Simulation summary

D011 NiAl3 | DFT-r2SCAN | net magnetic moment μ: 0.00 μB/atom
AgNbS2 [P6_3/mmc] | DFT-r2SCAN | silver 4d density of states at the Fermi energy per eV per silver atom: 0.006 | niobium 4d density of states at the Fermi energy per eV per niobium atom: 0.23 | sulfur 3p density of states at the Fermi energy per eV per sulfur atom: 0.023
ScTaMoIr [F-43m], keeping the TiTaMoIr lattice | SCAN | D(E) averaged from about 0.2 eV below to about 0.2 eV above E_F: 0.902 states/eV per atom | mean Fermi speed: 3.539 10⁵ m/s
Co5Ir [P4/mmm], -0.5% (001) biaxial strain | DFT-PBEsol | volume per atom: 11.0 Å^3/atom